monoclinic Cs2MnP2Se6 [P21/c, no. 14] by r²SCAN+rVV10 and PBEsol+U -> electronic permittivity 5.35, ionic permittivity 3.50, refractive index 2.31, birefringence 0.290, reflectance below the gap 0.157, electronic polarisability 46.3 Å³ per formula unit
monoclinic NiO5Ti2 [C2/c, no. 15] by HSE06 -> electronic permittivity 5.25, refractive index 2.29, birefringence 0.102, reflectance below the gap 0.154, electronic polarisability 11.7 Å³ per formula unit
triclinic AsF10Nb [P-1, no. 2] by r²SCAN and r²SCAN+rVV10 -> electronic permittivity 2.10, ionic permittivity 2.99, refractive index 1.45, birefringence 0.025, reflectance below the gap 0.033, electronic polarisability 10.6 Å³ per formula unit
Zn3V2O8 [Cmce] by r²SCAN -> electronic permittivity 4.59, ionic permittivity 8.53, refractive index 2.14, birefringence 0.037, reflectance below the gap 0.132, electronic polarisability 18.7 Å³ per formula unit
orthorhombic Mg2O4Ti [Pbam, no. 55] by r²SCAN -> electronic permittivity 4.13, refractive index 2.03, birefringence 0.276, reflectance below the gap 0.116, electronic polarisability 8.70 Å³ per formula unit, highest polar longitudinal frequency 763 cm-1; vs measured: Mg2O4Ti (cubic, Fd-3m): refractive index 1.959 (at 589 nm)
CaPO3F·2H2O [P-1] by HSE06 -> electronic permittivity 2.30, refractive index 1.52, birefringence 0.041, reflectance below the gap 0.042, electronic polarisability 8.56 Å³ per formula unit
AgP2O6 [Cmcm] by r²SCAN and HSE06 -> electronic permittivity 3.72, ionic permittivity 4.30, refractive index 1.93, birefringence 0.465, reflectance below the gap 0.100, electronic polarisability 12.9 Å³ per formula unit
Rb2CdP2O7 [P21/c] by r²SCAN -> electronic permittivity 2.38, ionic permittivity 3.48, refractive index 1.54, birefringence 0.031, reflectance below the gap 0.046, electronic polarisability 15.7 Å³ per formula unit
NaTi2(AsO4)3 [R-3c] by r²SCAN (remark: has imaginary modes) -> electronic permittivity 3.66, ionic permittivity 11.9, refractive index 1.91, birefringence 0.038, reflectance below the gap 0.098, electronic polarisability 28.3 Å³ per formula unit
monoclinic B2BaF8 [C2/m, no. 12] by r²SCAN -> electronic permittivity 2.01, ionic permittivity 4.60, refractive index 1.42, birefringence 0.015, reflectance below the gap 0.030, electronic polarisability 8.34 Å³ per formula unit
Zr2TiO6 [P42/mnm] by r²SCAN -> electronic permittivity 5.34, ionic permittivity 73.0, refractive index 2.31, birefringence 0.138, reflectance below the gap 0.157, electronic polarisability 15.3 Å³ per formula unit
trigonal S4Se2W3 [P3m1, no. 156] by r²SCAN and r²SCAN+rVV10 -> electronic permittivity 10.6, ionic permittivity 0.06, refractive index 3.26, birefringence 1.405, reflectance below the gap 0.281, electronic polarisability 31.9 Å³ per formula unit